{"compound": "pseudocubic Si3P4", "space_group": "P-43m", "system": "(110) surface, top layer P, then 2 Si, from the bulk band edges", "method": "DFT (r2SCAN)", "surface ionization potential (IP) [eV]": 5.19}